Computed values

Calculations on PbCdSe2 (space group I-42d) with PET-MAD-S 1.6 (machine-learned potential) yield a unit-cell volume of 542.5 Å³, a number of formula units Z of 4 and a volume per atom of 33.90 Å³.

With LDA, we obtain for 3R-MoSSe a unit-cell volume (hexagonal axes, Z = 3) of 162.9 Å³ and a volume per atom of 18.10 Å³.

With r²SCAN, we obtain for MnAg2Au8 (space group C2/m) a unit-cell volume (Z = 2) of 380.2 Å³.

With r2SCAN+rVV10, we obtain for Ba2Cu2As3 (space group Cmcm) a unit-cell volume of 693.8 Å³ and a number of atoms in the cell of 28.

Calculations on ZnCu3S4 (space group P-43m) with HSE yield a unit-cell volume of 144.7 Å³ and a number of formula units Z of 1.

With GGA-PBEsol, we obtain for NaInTe2 (space group I-42d) a unit-cell volume of 600.3 Å³ and a number of formula units Z of 4.

With r²SCAN, we obtain for MnFe6InH2 (space group Fm-3m) a unit-cell volume (40 atoms) of 429.6 Å³.

Calculations on RbHf4B2BiSe2 (space group P63/mmc) with r2SCAN+rVV10 yield a unit-cell volume (20 atoms) of 403.4 Å³ and a volume per atom of 20.17 Å³.

Calculations on Ga2I3Br (space group C2) with r2SCAN+D3(BJ) (remark: doubtful: it relaxed to a cell whose proportions differ from the given one's by over 8%) yield a unit-cell volume of 479.4 Å³ and a number of formula units Z of 2.

Calculations on Sr2NiSbO6 (space group I4/m) with r2SCAN+U yield a unit-cell volume (20 atoms) of 243.0 Å³.

Calculations on Sc2CoCGe (space group C2/m) with HSE yield a unit-cell volume of 281.2 Å³, a number of formula units Z of 4 and a volume per atom of 14.06 Å³.

Calculations on ordered SrCu2Sb1.5As0.5 (space group P-4m2) with r²SCAN yield a unit-cell volume (10 atoms) of 214.7 Å³ and a volume per atom of 21.47 Å³.

With PBEsol+D3(BJ), we obtain for RbNaMgO2 (space group C2/c) a unit-cell volume (20 atoms) of 304.3 Å³ and a volume per atom of 15.21 Å³.

With GGA-PBEsol, we obtain for Zn3Sn3SbP5 (space group Cm) (remark: doubtful: it relaxed to a cell whose proportions differ from the given one's by over 8%) a unit-cell volume (24 atoms) of 565.4 Å³.

With r²SCAN, we obtain for rhodium vanadate (RhVO4) (space group Cc) a unit-cell volume (Z = 4) of 247.9 Å³.

Calculations on rutile TiO2 (space group P42/mnm) with r2SCANh yield a unit-cell volume (Z = 2) of 61.86 Å³.

Calculations on C3H3BrN2 (space group P21/c) with r2SCAN+rVV10 yield a unit-cell volume (36 atoms) of 439.2 Å³ and a volume per atom of 12.20 Å³.

With r²SCAN, we obtain for Hf5In2B8 (space group R-3m) a unit-cell volume (hexagonal axes, 45 atoms) of 560.7 Å³.

Calculations on SnSi5 (space group Imm2) with PET-OMAD-S (machine-learned potential) yield a unit-cell volume (Z = 2) of 264.3 Å³.

With BEEF-vdW, we obtain for Sc2Ni2Sn (space group P4/mbm) a unit-cell volume (Z = 2) of 173.3 Å³.

Calculations on ordered HgSn0.5Ge0.5P2 (space group I-4) with GGA-PBEsol yield a unit-cell volume of 376.6 Å³ and a number of atoms in the cell of 16.

With HSE, we obtain for Mo3Pt (space group P2/m) a unit-cell volume of 61.19 Å³, a number of formula units Z of 1 and a volume per atom of 15.30 Å³.

Calculations on UCoSn (space group P-62m) with r²SCAN yield a unit-cell volume (9 atoms) of 176.8 Å³.

Calculations on PbCaHf2O6 (space group P4/mmm) with MACE-MPA-0+D3(BJ) (machine-learned potential) yield a unit-cell volume (10 atoms) of 138.7 Å³.

With GGA-PBEsol, we obtain for KRb3BeP2 (space group R3m) a unit-cell volume (hexagonal axes, Z = 3) of 714.6 Å³.

With r2SCAN+rVV10, we obtain for Al3PS3 (space group Cm) a unit-cell volume (Z = 2) of 297.2 Å³.

With r²SCAN, we obtain for VGa (space group P21/m) a unit-cell volume of 57.60 Å³ and a number of formula units Z of 2.

With OFR2, we obtain for ZrCd2 (space group Fddd) a unit-cell volume of 511.9 Å³, a number of atoms in the cell of 24 and a volume per atom of 21.33 Å³.

Calculations on ZnCdTe2 (space group I-42d) with MACE-MPA-0 (machine-learned potential) yield a unit-cell volume of 529.3 Å³ and a number of formula units Z of 4.

Calculations on ordered Cd0.4Zn0.6S0.2Se0.8 (space group R3m) with GGA-PBEsol yield a unit-cell volume (hexagonal axes) of 717.0 Å³ and a number of atoms in the cell of 30.

With optB88-vdW, we obtain for PNO2F6 (space group C2/m) a unit-cell volume (20 atoms) of 215.0 Å³.

Calculations on Ga2AlBP4 (space group P3m1) with GGA-PBEsol yield a unit-cell volume (8 atoms) of 144.0 Å³ and a volume per atom of 18.00 Å³.